Simulation summary

We ran HSE06 on YTiB4 [Pmmm] (remark: doubtful: it includes the strain energy of another functional's geometry) and found that its enthalpy of mixing ΔH_mix from the P6/mmm end members YB2 and TiB2 is 104.8 meV atom⁻¹.